Pt(111) [Fm-3m]/ZrO2(110) [Pca21] contact by r²SCAN+rVV10 with HSE06 band edges (remark: this method failed a lab check: a barrier's change between two metals on one substrate) -> Ec − EF at the interface 2.73 eV, EF − Ev at the interface 2.77 eV
Pm-3m ThRh3(100) on Fm-3m CrN(100) by r²SCAN+rVV10 with HSE06 band edges (remark: this method failed a lab check: a barrier's change between two metals on one substrate) -> Ec − EF at the interface 0.225 eV, EF − Ev at the interface 1.39 eV